Computed values

1. akimotoite (MgSiO3), point defect Al(Mg), in the growth that favours it most: r²SCAN with HSE06 band edges (remark: further charges may be stable) formation energy with Fermi level at valence band top (charge +1) -3.81 eV, formation energy with Fermi level at valence band top (charge -1) 12.12 eV
2. V8BaO21 [P-1, No. 2], point defect Vac(V), site 2i at 0.46 0.18 0.08, in the growth that favours it most: r²SCAN with HSE06 band edges (remark: further charges may be stable) formation energy with Fermi level at valence band top (charge +1) 4.33 eV, formation energy with Fermi level at valence band top (charge 0) 5.19 eV, formation energy with Fermi level at valence band top (charge -1) 5.88 eV, formation energy with Fermi level at valence band top (charge -2) 8.58 eV, formation energy with Fermi level at valence band top (charge -3) 11.23 eV, formation energy with Fermi level at valence band top (charge -4) 13.64 eV